Crystal, Space group, Theory, Result
beta-CuSe, -, r²SCAN+rVV10, bare intraband plasma frequency ħω_p 3.43 eV; smallest eigenvalue of the unscreened plasma frequency tensor 3.20 eV; lowest-energy plasmon 18.16 eV; plasmonic quality factor −ε1/ε2 at 633 nm 0.39; solar-weighted absorptance of an optically thick sample 49 %; visible light transmittance of a 10 nm film 53 %
Ba1 Bi1 Pt2 Sn1, P21/m, r²SCAN+rVV10, bare intraband plasma frequency ħω_p 3.71 eV; smallest eigenvalue of the unscreened plasma frequency tensor 2.27 eV; lowest-energy plasmon 11.65 eV; plasmonic quality factor −ε1/ε2 at 633 nm 0.28; solar-weighted absorptance of an optically thick sample 42 %; visible light transmittance of a 10 nm film 34 %
Y4InSe3, Cmmm, r²SCAN+rVV10, bare intraband plasma frequency ħω_p 3.38 eV; smallest eigenvalue of the unscreened plasma frequency tensor 3.07 eV; lowest-energy plasmon 12.05 eV; solar-weighted absorptance of an optically thick sample 54 %; visible light transmittance of a 10 nm film 43 %; spectral extent of optical hyperbolicity 0.00 eV
Au1 Sn1, I4/mmm, r2SCAN meta-GGA, bare intraband plasma frequency ħω_p 8.12 eV; smallest eigenvalue of the unscreened plasma frequency tensor 7.95 eV; lowest-energy plasmon 10.15 eV; plasmonic quality factor −ε1/ε2 at 633 nm 1.3; solar-weighted absorptance of an optically thick sample 15 %; visible light transmittance of a 10 nm film 16 %
Ir1 Ru5, P-62m, r2SCAN meta-GGA, bare intraband plasma frequency ħω_p 7.71 eV; smallest eigenvalue of the unscreened plasma frequency tensor 7.31 eV; lowest-energy plasmon 10.26 eV; solar-weighted absorptance of an optically thick sample 28 %; visible light transmittance of a 10 nm film 5 %; spectral extent of optical hyperbolicity 0.00 eV
Mg2Zr2Zn, I4/mmm, r2SCAN meta-GGA, bare intraband plasma frequency ħω_p 3.54 eV; smallest eigenvalue of the unscreened plasma frequency tensor 1.78 eV; lowest-energy plasmon 14.20 eV; plasmonic quality factor −ε1/ε2 at 633 nm 0.13; solar-weighted absorptance of an optically thick sample 40 %; visible light transmittance of a 10 nm film 24 %
Ba2PtAg3, Fmmm, r2SCAN meta-GGA, bare intraband plasma frequency ħω_p 3.61 eV; smallest eigenvalue of the unscreened plasma frequency tensor 2.83 eV; lowest-energy plasmon 7.63 eV; solar-weighted absorptance of an optically thick sample 52 %; visible light transmittance of a 10 nm film 38 %; spectral extent of optical hyperbolicity 0.00 eV
Au3 Ga2 La1, C2/m, r2SCAN meta-GGA, bare intraband plasma frequency ħω_p 4.05 eV; smallest eigenvalue of the unscreened plasma frequency tensor 3.26 eV; lowest-energy plasmon 11.68 eV; plasmonic quality factor −ε1/ε2 at 633 nm 0.58; solar-weighted absorptance of an optically thick sample 36 %; visible light transmittance of a 10 nm film 33 %